DFT results

## tetragonal PbCu2Th2 (P4/mbm)
derived from the RPA on the volume (on r2SCAN's orbitals) results
RPA partial density of Th: 6.63 g/cm3